First-principles data

At the r²SCAN+rVV10 level, SrIn₂P₂(10-10) with a LaGa₂(10-12) overlayer shows a minimum interfacial distance of 2.42 Å and an interface dipole of -0.35 eV.

According to r²SCAN+U, SrFeCmO₄ (I4mm) has an unsigned on-site spin magnetic moment (Fe, w/ SOC) of 3.85 Bohr magnetons and an absolute local spin moment on curium including SOC of 6.20 Bohr magnetons.